First-principles data

| crystal | symmetry | case | method | magnetic moment per atom [μ_B/atom] |
|---|---|---|---|---|
| F5K2Mo | C2/c, monoclinic | - | r2SCAN+U | 0.00 |
| Ni5SnY12 | Immm, orthorhombic | - | r²SCAN | 0.00 |
| F10Fr4Np | I4/m, tetragonal | - | r2SCAN+U | 0.07 |
| Na2NiO2 | P-3m1 | - | LDA | 0.25 |
| MnGaRuO6 | P42nm | - | r2SCAN+U | 0.00 |
| CuNiSr2 | P6_3/mmc, hexagonal | - | rev-vdW-DF2 | 0.00 |
| AgSc4Zr | P4/mmm, tetragonal | - | r²SCAN | 0.00 |
| AlCoFe6 | P4/mmm, tetragonal | - | r²SCAN | 2.18 |
| spinel MnO2 | - | - | r2SCAN+U | 1.00 |
| C2H20CuLi2N6O22P6 | P-1, triclinic | - | r2SCAN+U+rVV10 | 0.02 |
| C2FeSc | Amm2, orthorhombic | +1.6% biaxial strain parallel to (001) | LDA | 0.17 |
| FeLi16NbO41Si8Ti6 | Pm, monoclinic | - | r²SCAN | 0.00 |